DFT results

crystal & symmetry & system & functional & result \\
\hline
SnHg$_{2}$SiAs$_{4}$ & I-4 & - & PET-MAD-S 1.6 (machine-learned potential) & volume 26 Å³/atom \\
wolframite-type NbGaO$_{4}$ & - & - & r²SCAN & wavenumber ν̃ of the most intense IR line 586 cm^-1; absolute infrared intensity of the most intense band 1567 km/mol; sum of infrared (IR) band intensities 7812 km/mol; frequency of the highest polar LO mode 834 cm^-1 \\
Pt$_{4}$Pd$_{5}$Mg$_{4}$ & I4/m & - & r²SCAN & product of resistivity and electron mean free path along the least favourable axis 20.3 ×10⁻¹⁶ Ω m² \\
Pt$_{9}$Sc$_{2}$Ba & R-3m & - & r²SCAN & unscreened intraband plasma energy 3.49 eV; lowest unscreened intraband plasma energy over electric-field directions 2.54 eV; lowest-energy plasmon 21.07 eV; plasmonic FOM (−Re ε/Im ε) at 633 nm 0.32; opaque-surface solar absorptance α$_{sol}$ 36 %; visible light transmittance of a 10 nm film 18 % \\
PdIrBaO$_{6}$ & P312 & -2.4% biaxial strain parallel to (0001), zero out-of-plane strain & GGA-PBEsol & lowest zone-center optical phonon frequency (negative if imaginary) 96.62 cm^-1 \\
MoFeSr$_{3}$O$_{7}$ & I4mm & - & r²SCAN+U & volume 13 Å³/atom \\
Ga$_{3}$Ir$_{2}$Rh & P4/mmm & - & r²SCAN & DOS at E$_{F}$ with SOC 0.26 per eV per atom \\
Al$_{5}$Y$_{4}$Sr & P4/mmm & - & r²SCAN & Y 4d orbital occupancy per atom 2.2; mean energy of the filled yttrium 4d states measured from the Fermi level -2.11 eV; Al 3p orbital occupancy per atom 2.3; mean energy of the filled aluminum 3p states measured from the Fermi level -2.01 eV \\
Ag$_{5}$LaBa$_{2}$Se$_{6}$ & C2/m & - & r²SCAN+rVV10 & DOS effective mass m$_{d}$* of the conduction band 1.1 m0; N$_{c}$ at 300 K 2.9e+19 cm⁻³; E$_{CB2}$ − E$_{CB1}$ 0.51 eV; hole effective mass m$_{h}$* 0.87 m0; valence band DOS mass 0.98 m0; effective DOS N$_{v}$ (T = 300 K) 2.4e+19 cm⁻³ \\
Sc8Sb3PTe4 & R-3m & - & r²SCAN & electronic density of states at the Fermi level N(E$_{F}$) 0.58 per eV per atom \\
TiPdNiSn & F-43m & - & GGA-PBEsol & DOS within ~0.2 eV of E$_{F}$ 0.646 states/eV per atom; mean carrier speed at the Fermi energy 3.160 10⁵ m/s; stiffness matrix element C11 163.8 GPa; stiffness matrix element C12 171.7 GPa; stiffness matrix element C44 62.99 GPa \\
Al$_{4}$ZnNi & Fddd & Al-site Si, 1 out of 16 & GGA-PBEsol & substitution energy E$_{sub}$ 0.1 eV \\
AgIrBa$_{2}$N & P4/mmm & - & r²SCAN+rVV10 & visible light transmittance of a 10 nm film 41 %; spectral width of the hyperbolic regime 0.00 eV; average interband dielectric loss factor ε″ over the 800–2500 nm band 8.0 \\
LaY3Pt2 & Pmc21 & - & r²SCAN & Re(ε) at 633 nm -2.6; absorptive part ε$_{2}$ of the complex permittivity for 633 nm light 19 \\
HgK$_{2}$BrCl$_{3}$ & R-3m & - & r²SCAN+rVV10 & shortest Hg–Cl distance 2.53 angstrom; shortest Hg–Br distance 2.63 angstrom; shortest K–Cl distance 3.06 angstrom \\
Al$_{3}$NiMg$_{2}$ & P6$_{3}$/mmc & - & r²SCAN & product of resistivity and electron mean free path along the least favourable axis 17.6 ×10⁻¹⁶ Ω m² \\
Bi2Rh2O7 & Fd-3m & - & r²SCAN & EFG V$_{zz}$ (Bi) -6.53 ×10²¹ V/m²; electric field gradient asymmetry η at the bismuth nucleus 0.00; magnitude of the Bi quadrupole coupling constant 66.6 MHz; highest nuclear quadrupole resonance frequency of bismuth 11.1 MHz; EFG V$_{zz}$ (Rh) -6.88 ×10²¹ V/m²; electric field gradient asymmetry η at the rhodium nucleus 0.00 \\
OsSrRb$_{2}$O$_{6}$ & Fm-3m & - & LDA & average electron effective mass 0.75 m0 \\
CuPdLa & P-6m2 & - & r²SCAN & dip position in the reflection spectrum 640 nm; dip reflectivity R$_{dip}$ 43 % \\
TcCdCl$_{6}$ & P-31m & - & r²SCAN+rVV10 & EFG V$_{zz}$ (Cl) 13.1 ×10²¹ V/m²; electric field gradient asymmetry η at the chlorine nucleus 0.93; magnitude of the Cl quadrupole coupling constant 25.9 MHz; highest nuclear quadrupole resonance frequency of chlorine 14.7 MHz \\
CrCu$_{2}$Tl$_{3}$F$_{9}$ & C2/m & - & r²SCAN+U & magnetic moment per atom 0.3 μB per atom \\
Hf$_{3}$Si & Pm-3m & - & r²SCAN & mean Hf Bader volume 17.6 Å^3; mean Si Bader volume 24.1 Å^3 \\
Sn5Te6 & R-3m & - & PBEsol with spin–orbit coupling & T$_{c}$ (μ* = 0.10) 0.84 K; T$_{c}$ (μ* = 0.16) 0.23 K \\
Bi$_{2}$O$_{2}$Se & I4/mmm & - & HSE06 & theoretical bandgap energy 1.2 eV \\